Be2(BO3)F (R-3c), 600 K
functional: DFT-r2SCAN
third- to second-order force ratio F_3/F_2 in percent at classical thermal displacements: 18